Ti3NbIn (Cmcm)
functional: r2SCAN meta-GGA
magnitude of the In quadrupole coupling constant: 176 MHz
In NQR frequency ν_NQR (highest line): 29.4 MHz